{"formula": "CuAlSe2", "sg": "P42/m", "xc": "r²SCAN+rVV10", "formation energy per atom [eV/atom]": -0.6}
{"formula": "CrFeNi₆", "sg": "P4/mmm, tetragonal", "xc": "GGA-PBEsol", "formation energy per atom [eV/atom]": 0.0}
{"formula": "Ba₂MoN₂", "sg": "I-4, tetragonal", "xc": "r²SCAN", "formation energy per atom [eV/atom]": -0.5}
{"formula": "Ca₃Mn₂Cu₂Sb₄", "sg": "P-3m1, trigonal", "xc": "r²SCAN", "formation energy per atom [eV/atom]": -0.7}